First-principles data

L12 TiRh3
functional: PBEsol
formation energy: -0.64 eV per atom

chalcopyrite CuGaS2
functional: HSE06+D3
formation energy: -0.73 eV per atom

MgHg5Te6 [No. 156]
functional: r2SCAN
formation energy: -0.33 eV per atom

Sr24BiSb7(BO3)8 [P-3m1]
functional: r2SCANh
formation energy: -2.60 eV per atom

Sc5In6 [No. 71]
functional: r2SCAN
formation energy: -0.47 eV per atom

antifluorite Mg2Sn [Fm-3m]
functional: r2SCAN
formation energy: -0.26 eV per atom
experimental value: formation enthalpy -76.57 kJ/mol (antifluorite, 300 K)

K7BaLu2B15O30 [No. 155]
functional: r2SCAN
formation energy: -2.73 eV per atom

alpha-NaFeO2-type SrHfN2 [R-3m]
functional: r2SCAN
formation energy: -1.60 eV per atom

Sc3CoAl3Si2 [No. 189]
functional: HSE06
formation energy: -0.74 eV per atom

CaLaPd2Pb2 [No. 164]
functional: MACE-MPA-0 (machine-learned potential)
formation energy: -0.64 eV per atom

NiSc3O6 [No. 2]
functional: r2SCAN
formation energy: -3.13 eV per atom

Na2LiCa6N3Se3 [C2/m]
functional: r2SCAN
formation energy: -1.30 eV per atom